When Ag2FeO3 (space group C2) is calculated with DFT-r2SCAN, the cell volume V is 306.5 Å³, the number of formula units Z is 4 and the volume per atom is 12.77 Å³.